1. BaCa2Zn3 in P4/mmm: r²SCAN imaginary part of the interband dielectric function at 0.5 eV 78, imaginary part of the interband dielectric function at 0.75 eV 43, imaginary part of the interband dielectric function at 1 eV 23, imaginary part of the interband dielectric function at 1.25 eV 14, imaginary part of the interband dielectric function at 1.5 eV 12, imaginary part of the interband dielectric function at 2 eV 9.2
2. MgAgAuAl in F-43m: r²SCAN imaginary part of the interband dielectric function at 0.5 eV 46, imaginary part of the interband dielectric function at 0.75 eV 22, imaginary part of the interband dielectric function at 1 eV 7.8, imaginary part of the interband dielectric function at 1.25 eV 5.4, imaginary part of the interband dielectric function at 1.5 eV 8.1, imaginary part of the interband dielectric function at 2 eV 31
3. Sc5SbTe5 in C2/m: r2SCAN+rVV10 imaginary part of the interband dielectric function at 3 eV 9.9, imaginary part of the interband dielectric function at 5 eV 7.2
4. Cu3Ag in P-1: r²SCAN imaginary part of the interband dielectric function at 3 eV 6.0, imaginary part of the interband dielectric function at 5 eV 4.9